{"compound": "Zr2CuSb3", "space_group": "P-4m2", "method": "r²SCAN", "total magnetic moment [μB/formula unit]": 0.00}
{"compound": "Cr1 F6 Sn1", "space_group": "R-3, rhombohedral", "method": "PBEsol", "remark": "another spin order may be lower", "total magnetic moment [μB/formula unit]": 3.72}
{"compound": "C1 Ga2 Mn6", "space_group": "P4/mmm, tetragonal", "method": "r²SCAN", "total magnetic moment [μB/formula unit]": 4.99}
{"compound": "TiP-type HfAs", "method": "r2SCAN+rVV10", "total magnetic moment [μB/formula unit]": 0.00}
{"compound": "LaMn2Si2", "space_group": "I4/mmm", "method": "HISS", "remark": "other calculations of this phase find no net moment", "total magnetic moment [μB/formula unit]": 8.34}
{"compound": "B2 Co9 Fe4 Y3", "space_group": "P6/mmm, hexagonal", "method": "PBE", "remark": "another spin order may be lower", "total magnetic moment [μB/formula unit]": 17.93}
{"compound": "Ni11 Th2 Zn6", "space_group": "R-3m, rhombohedral", "method": "r²SCAN", "total magnetic moment [μB/formula unit]": 0.00}
{"compound": "Al3 Fe2", "space_group": "I4/mmm, tetragonal", "method": "OFR2", "remark": "the magnetic order is undecided", "total magnetic moment [μB/formula unit]": 0.16}
{"compound": "Al1 Bi1 Mn1 Sc2", "space_group": "Cmcm, orthorhombic", "method": "r2SCAN+rVV10", "total magnetic moment [μB/formula unit]": 0.00}
{"compound": "As12 La1 Os3 Re1", "space_group": "R-3, rhombohedral", "method": "r²SCAN", "total magnetic moment [μB/formula unit]": 1.74}
{"compound": "Cl6 Li2 Ti1", "space_group": "C2/m, monoclinic", "method": "r2SCAN+rVV10", "total magnetic moment [μB/formula unit]": 0.00}
{"compound": "Ge1 Ni2 O4", "space_group": "Fd-3m, cubic", "method": "PBE+U", "remark": "doubtful; other calculations of this phase find no net moment", "total magnetic moment [μB/formula unit]": 4.00}